First-principles data

Task: estimate the r²SCAN result for Ti$_2$Ni$_2$Au (P4/mbm).
Answer: modulus of rigidity (G) 78.4 GPa, Young's modulus E 205 GPa, ν 0.31, mass per unit volume 9.78 g/cc, incompressibility K 178 GPa and A$_U$ 0.09

Q: What does r²SCAN give for Y$_2$ScCu$_4$Ge$_4$ (Immm)?
A: The lightness (L*) is 74, the CIELAB a* is 3, the CIE 1976 b* coordinate is -1 and the C* value in CIELAB color space is 3.

Q: What does HSE06 give for MnAl$_2$ (P4/mmm) (remark: doubtful; without LO-TO splitting)?
A: The highest-frequency Γ mode without LO–TO splitting is 363 cm⁻¹.

Task: estimate the r²SCAN result for ZnSe (R3m).
Answer: modulus of rigidity (G) 29.6 GPa, Young's modulus E 77.1 GPa, ν 0.30, mass per unit volume 5.27 g/cc, incompressibility K 65.0 GPa and A$_U$ 0.22
In experiments on ZnSe (F-43m), the shear modulus is 28.5 GPa (polycrystal), the Young's modulus is 70 GPa (polycrystal, CVD) and the bulk modulus is 64.57 GPa. In experiments on ZnSe (sphalerite, F-43m), the Poisson's ratio is 0.28 (CVD material). In experiments on ZnSe (zincblende, F-43m), the density is 5.27 g/cm³.